Computed values

monoclinic Li₂Au₂YCa (Cm)
functional: PET-MAD-S 1.6 (machine-learned potential)
cell volume (Z = 2): 254.2 Å³

trigonal ZnS (zinc sulfide) (P3m1)
functional: MACE-MPA-0 (machine-learned potential)
volume of the conventional unit cell (Z = 8): 323.8 Å³